PET-OMat-S (machine-learned potential) predicts that Cu3Al3SiSe8 (#81) has a unit cell volume of 343.2 Å³, a number of formula units Z of 1 and a volume per atom of 22.88 Å³.
r2SCAN predicts that AcRhO3 (#62) has a unit cell volume (20 atoms) of 262.4 Å³.
PBEsol gives CsBiSeS (#8) a unit cell volume (Z = 6) of 753.5 Å³.
PET-OMAD-S (machine-learned potential) gives WZ InP a unit cell volume (Z = 2) of 101.7 Å³ and a volume per atom of 25.42 Å³.
r2SCAN gives Li2Mg2Nb5Ir5Zn4Ga2 (Imm2) a unit cell volume of 593.6 Å³, a number of atoms in the cell of 40 and a volume per atom of 14.84 Å³.
r2SCAN gives TiZr5C3 (R3) a unit cell volume (hexagonal axes, Z = 3) of 453.5 Å³ and a volume per atom of 16.80 Å³.
r2SCAN gives ordered PbSi0.5Ge1.5 (#8) a unit cell volume of 333.2 Å³ and a number of atoms in the cell of 12.
r2SCAN+rVV10 predicts that LaPdSb2 (#129) has a unit cell volume (Z = 2) of 204.8 Å³.
PET-OMAD-S (machine-learned potential) predicts that Sn3Ge4C (#156) has a unit cell volume (Z = 1) of 189.5 Å³.
CHGNet 0.3.0 (machine-learned potential) gives Mg2Mn3O8 (#12) a unit cell volume of 279.1 Å³ and a number of atoms in the cell of 26.
r2SCAN gives Ag2ZnO2 (#92) a unit cell volume (Z = 4) of 282.6 Å³.
optB88-vdW gives CsRbTl2Hg2S4 (#3) a unit cell volume of 344.1 Å³ and a number of formula units Z of 1.
PBEsol predicts that In4Te3 (#166) has a unit cell volume (hexagonal axes, 21 atoms) of 619.6 Å³.
SOGGA gives Ga3AlSb4 (Amm2) a unit cell volume of 454.8 Å³, a number of formula units Z of 2 and a volume per atom of 28.43 Å³.
PBEsol predicts that Sr2Pt2Sn (#71) has a unit cell volume of 244.1 Å³ and a number of formula units Z of 2.
PBE predicts that TiNb2Al (#123) has a unit cell volume of 68.61 Å³ and a number of formula units Z of 1.